Computed values

beta-antimony tetroxide [C2/c], O vacancy defect, site 8f at 0.19 0.45 0.68 by r2SCAN with HSE06 band edges => no. of unpaired electrons for defect charge +2 0.00, no. of unpaired electrons for defect charge 0 0.00, no. of unpaired electrons for defect charge -1 1, no. of unpaired electrons for defect charge -2 0.00
Cu3 Nb4 [Cmmm], substitutional Hf on the Nb site (15-fold site), 1 in 16 by optPBE-vdW (remark: doubtful: it includes the strain energy of another functional's geometry) => ΔE_sub -0.42 eV
Ac2 In1 Na1 Te4 [P2/m] by r2SCAN+rVV10 => mean atomic volume 37.9 Å^3/atom
Rh4CoSi2 [R-3m], spins 120° spiral by optB86b-vdW => magnetic moment 0.00 μB/atom
C4 Ti1 W3 [R-3m], (10-17) surface plane by DFT-r2SCAN => surface energy γ 2.83 J/m^2
Mg2 Se5 Te1 Zn4 [Cm] by DFT-r2SCAN => formation enthalpy -0.97 eV per atom
Ag1 Dy3 Ge1 S7 [P6₃], Dy antisite on the Ag site, in the growth that favours it most by r2SCAN with HSE06 band edges (remark: further charges may be stable) => E_form (EF at midgap) 1.86 eV
Heusler DyAu₂In by DFT-r2SCAN => Dy 5d partial density of states at the Fermi level per eV per Dy atom 0.65, Au 5d partial density of states at the Fermi level per eV per Au atom 0.084, In 5s partial density of states at the Fermi level per eV per In atom 0.035, In 5p partial density of states at the Fermi level per eV per In atom 0.45
In1 N8 Sc6 Y1 [P4/mmm] by DFT-r2SCAN => calculated maximum gap around the Fermi energy 0.608 eV, calculated occupied-unoccupied gap 0.608 eV
O24 P6 Sb1 Ta3 [R3] by DFT-r2SCAN => r.m.s. amplitude of thermal vibration of Ta along the c-axis at T = 298 K 0.071 Å, Ta RMS displacement ⊥ c at 298 K 0.072 Å, r.m.s. amplitude of thermal vibration of Sb along the c-axis at T = 298 K 0.088 Å, Sb RMS displacement ⊥ c at 298 K 0.089 Å, r.m.s. amplitude of thermal vibration of P along the c-axis at T = 298 K 0.087 Å, P RMS displacement ⊥ c at 298 K 0.081 Å
Ag2 Au5 La5 [C2/m] by DFT-r2SCAN => per-atom electron population of the occupied Au(5d) states 9.6, DOS-weighted average of E − EF over occupied Au 5d states -4.88 eV
In4 N3 Sb1 [Pmm2] by PET-OMAD-S (machine-learned potential) => mean atomic volume 18.9 Å^3/atom
C₁₀H₁₂FeN₆O₂PdS₄ [P-1] by r2SCAN+rVV10 => average second-order on-site IFC of Fe atoms 158 N/m, average second-order on-site IFC of Pd atoms 185 N/m, average second-order on-site IFC of C atoms 790 N/m, average second-order on-site IFC of O atoms 483 N/m, average second-order on-site IFC of N atoms 617 N/m, average second-order on-site IFC of H atoms 230 N/m
largely disordered TlV on amorphous ZrO2 with 7 O/nm² between them by r2SCAN with HSE06 band edges (remark: a learned potential made the glass; doubtful) => p-type Schottky barrier height 3.512 eV
Ga2Al2AsSb3 [P3m1] by r2SCAN+SOC => mean atomic volume 27.7 Å^3/atom
Pt8 Ti1 [I4/mmm], at 600 K by DFT-r2SCAN => median phonon mean free path for heat conduction 6.9 nm, κ-weighted median phonon speed 1.8 km s⁻¹, median relaxation time τ of the heat carriers 3.2 ps
K2 Mn1 O8 Ra1 V2 [P-3m1] by r2SCAN+U shifted to the HSE06 gap => energy at which direct absorption first reaches 1 per micrometre 4.25 eV, calculated absorption threshold measured from the band-gap energy 0.20 eV, energy at which direct absorption first reaches 10 per micrometre 4.35 eV, direct contribution to the absorption coefficient at 589 nm 0.00 per μm, ideal solar cell efficiency for a 0.5 μm thick absorber with direct absorption only 0.0 %
Fm-3m ZrO2(111) on R-3m Sb2Te3(0001) by r2SCAN+rVV10 => work of separation W_sep 0.37 J/m^2, minimum atom–atom distance between film and substrate 2.95 Å, dipole-induced potential shift at the interface 0.23 eV
Ag9 In2 Zn1 [P4/mmm] by DFT-r2SCAN => interband ε2 averaged over 800–2500 nm 24
Al3 Cl4 O4 V1 [Fmm2] by rVV10 => mean atomic volume 15.5 Å^3/atom
Ga9 Ir2 Sr1 [P6/mmm] by DFT-r2SCAN => bulk modulus 90 GPa
Li2BeCl4 [Pnma], (100) surface by DFT-r2SCAN => surface ionization energy 8.34 eV
Au(111) on AlF3(11−20) (rhombohedral trifluoride structure) by r2SCAN+rVV10 with HSE06 band edges => n-type Schottky barrier height 2.16 eV
Er1 O2 Rb1 [R-3m] by DFT-r2SCAN (remark: 4f levels left out) => E_above_hull 0.0 meV/atom, theoretical density 7.12 g/cm³
Rb3HClF [P21/m] by r2SCAN+rVV10 => per-atom electron population of the occupied Rb(4p) states 6.0, barycentre of the filled part of the Rb 4p band referenced to the valence band edge Ev -10.13 eV, per-atom electron population of the occupied H(1s) states 1.6, barycentre of the filled part of the H 1s band referenced to the valence band edge Ev -0.16 eV, per-atom electron population of the occupied Cl(3p) states 5.8, barycentre of the filled part of the Cl 3p band referenced to the valence band edge Ev -2.47 eV
Co1 Fe1 Ni3 [Cmcm] by DFT-r2SCAN => calculated E_gap 0.00 eV
Ir2 La5 O12 [C2/m], (001) surface plane, outermost layer a half layer of Ir, subsurface 2 O by DFT-r2SCAN => displacement of surface iridium atoms away from the middle of the slab -0.97 Å
Ru7 Ti2 [Fmmm], +0.5% uniaxial strain along [001] by HSE12s => calculated E_gap 0.00 eV
Ga2 Pd5 Zr1 [I4/mmm] by DFT-r2SCAN => Zr 4d partial density of states at the Fermi level per eV per Zr atom 0.44, Pd 4d partial density of states at the Fermi level per eV per Pd atom 0.18, Ga 4s partial density of states at the Fermi level per eV per Ga atom 0.039, Ga 4p partial density of states at the Fermi level per eV per Ga atom 0.36
SmDyNBrCl2 [C2/m] by r2SCAN+rVV10 => Vzz at the N nucleus 1.78 ×10²¹ V/m², nitrogen electric field gradient (EFG) asymmetry parameter 0.27, magnitude of the N quadrupole coupling constant 0.879 MHz, max. NQR freq. (N) 0.718 MHz, Vzz at the Br nucleus 3.30 ×10²¹ V/m², bromine electric field gradient (EFG) asymmetry parameter 0.95
Ge1 O6 Sr2 Zr1 [Fm-3m] by PBE0 => calculated smallest direct band-gap energy Eg,dir 6.74 eV, bandgap calculated with spin–orbit coupling (SOC) 6.71 eV, theoretical density 5.84 g/cm³, formation energy with respect to competing phases 26 meV/atom
Ca2 Cu1 Ge4 Rh3 [P-4m2] by DFT-r2SCAN => mean atomic volume 17.8 Å^3/atom